BaPb3S2Se4Sr2 (C2)
functional: r²SCAN0
mixing energy relative to BaSr2Pb3S6 and BaSr2Pb3Se6 in the C2/m structure: 7.148 meV per atom